TiRh3 in P63/mmc / optB88-vdW / density of states within about 0.4 eV of the Fermi level: 0.870 states/eV per atom
Mo2C in P-3m1 / SG4 / density of states within about 0.4 eV of the Fermi level: 0.537 states/eV per atom